HSEsol predicts that a Mn-for-vanadium substitution (site 2 of 7) in V15Co in #65 (3.33% Mn) (remark: doubtful: it relaxed to a cell whose proportions differ from the given one's by over 8%) has a density of states within about 0.4 eV of the Fermi level of 0.884 states/eV per atom.
HSE06 hybrid DFT gives CuIrS2(11-20) in #166 (14.3 Å film) a theoretical smallest direct gap of 1.215 eV.
r2SCAN meta-GGA gives Pd3Cu13 in #123 a mean linear thermal expansion at 300 K in the full quasi-harmonic approximation by r2SCAN of 15.6 10⁻⁶/K and a share of the positive part of the expansion at 300 K that modes with a negative Grüneisen parameter cancel, by r2SCAN of 0.00 %.
r2SCAN meta-GGA predicts that Y3Sc2Rh3 in Cmcm has a states at the Fermi level of 0.65 per eV per atom.
r2SCANh predicts that neutral antisite S on the Te sublattice (site 1 of 2) in ordered AgGaS0.5Te1.5 in #5 (32-atom cell) has a theoretical widest gap near the Fermi level of 1.440 eV and a theoretical gap between filled and empty levels of 1.440 eV.
r2SCAN meta-GGA predicts that Gd2Co7-type La2Ni7(10-11) (outermost layer Ni, subsurface La, Ni and La) has a work function of 3.02 eV.
r2SCAN meta-GGA predicts that LaRuGe in I4/mmm has an electrons per atom (filled shells, Ge 4s) of 1.3, a band centre from the Fermi level (filled shells, Ge 4s) of -8.81 eV, an electrons per atom (filled shells, Ge 4p) of 2.8 and a band centre from the Fermi level (filled shells, Ge 4p) of -2.86 eV.
r2SCAN+rVV10 shifted to the HSE06 gap predicts that Bi14PdBr16 in #2 has a refractive index at long wavelengths of 2.83, an electronic permittivity of 8.01, a refractive index at 589 nm of 3.33, a birefringence at long wavelengths of 0.149, a birefringence at 589 nm of 0.496 and an onset of direct absorption at 1 per μm of 1.67 eV.
r2SCAN with spin–orbit coupling gives electrons in Cu2HgIn2S5 in Cm (remark: The undoped crystal's own electrons and holes change the coefficient by 10 μV/K or more up to 10¹⁸ per cm³ at 300 K, up to 10¹⁹ at 600 K and up to 10¹⁹ at 900 K, and the second set's often at heavier doping and lower temperature too. Those values hang on the gap, and on giving electrons and holes the same relaxation time. r2SCAN can close a real gap) a Seebeck coefficient at 300 K (doping 1e+18 per cm³) of -54 μV/K, a Seebeck coefficient at 300 K (doping 1e+19 per cm³) of -60 μV/K and a Seebeck coefficient at 300 K (doping 1e+20 per cm³) of -25 μV/K.
r2SCAN meta-GGA gives the (101) surface of Ca2Al(SO4)2ClF2·4H2O in I4/m (ending in half a plane of Cl over H) a surface energy of 0.41 J/m2.
PET-OMat-S (machine-learned potential) predicts that RuNiMgGa in #216 has a volume of 13.6 Å³/atom.
r2SCAN+rVV10 predicts that the (10-1) surface of Sc3Bi2Te in C2/m (ending in Sc3Bi2Te over Sc3Bi2Te) has an outer atoms move out from slab middle (Sc) of -0.24 Å, an outer atoms move out from slab middle (Bi) of 0.25 Å and an outer atoms move out from slab middle (Te) of 0.12 Å.
r2SCAN meta-GGA predicts that NbFePt14 in #123 has a net moment of 0.00 μB/atom.
r2SCAN meta-GGA gives Ag2Au7 in P-62m (remark: metallic, and in good metals electrons carry most of the heat) a bulk over shear modulus of 8.02, a longitudinal sound speed of 3.11 km/s, a transverse sound speed of 1.02 km/s, a mean sound speed of 1.16 km/s, a Debye temperature of 132 K and a minimum lattice thermal conductivity of 0.42 W/(m K).
r2SCAN+rVV10 predicts that Cs2SrU3Se8 in R3m has an effective density of valence states at 300 K of 4.3e+20 per cm³, a distance to the next valence band of its spin of 0.00 eV and a distance to the valence top of the other spin of 1.31 eV.
r2SCAN+rVV10 gives Rb2SnAs2O6 in #166 a shear modulus of 36 GPa and a Young's modulus of 91 GPa.
r2SCAN+rVV10 shifted to the HSE06 gap gives K3ErCl6 in #14 a refractive index at long wavelengths of 1.64, an electronic permittivity of 2.70, a refractive index at 589 nm of 1.66, a birefringence at long wavelengths of 0.008, a birefringence at 589 nm of 0.008 and a Abbe number of 45.
r2SCAN meta-GGA predicts that YFeSn3 in #65 has a net moment of 0.00 μB/atom.
r2SCAN meta-GGA predicts that Y2Ru3Al in #166 has a field gradient Vzz (Y) of 0.00 ×10²¹ V/m², a field gradient Vzz (Ru) of -6.74 ×10²¹ V/m², a field gradient's asymmetry (Ru) of 0.95, a quadrupole coupling size (Ru) of 74.9 MHz, a highest NQR line (Ru) of 20.0 MHz and a field gradient Vzz (Al) of -2.52 ×10²¹ V/m².
r2SCAN meta-GGA predicts that Cs6PoO6 in #148 has an electrons per atom (filled shells, Cs 5p) of 5.9, a band centre from the valence band top (filled shells, Cs 5p) of -8.01 eV, an electrons per atom (filled shells, Po 6p) of 1.4, a band centre from the valence band top (filled shells, Po 6p) of -3.60 eV, an electrons per atom (filled shells, O 2p) of 5.2 and a band centre from the valence band top (filled shells, O 2p) of -0.97 eV.
HSE06 with spin–orbit coupling gives electrons as charge carriers in LaGaTiO5 in #15 a Seebeck coefficient at 600 K (doping 1e+18 per cm³) of -729 μV/K, a Seebeck coefficient at 600 K (doping 1e+19 per cm³) of -531 μV/K, a Seebeck coefficient at 600 K (doping 1e+20 per cm³) of -341 μV/K and a Seebeck coefficient at 600 K (doping 1e+21 per cm³) of -183 μV/K.
PET-MAD-S 1.6 (machine-learned potential) gives Cu2SrSnSe4 in #121 a volume of 25.4 Å³/atom.
r2SCAN meta-GGA predicts that the Mössbauer hyperfine parameters of 193Ir in La2RhIrGe2 in #26 has an isomer shift against Ir metal (Ir) of 0.55 mm/s.
r2SCAN+rVV10 predicts that Sn3HfS3Se5 in #156 has a volume of 24.9 Å³/atom.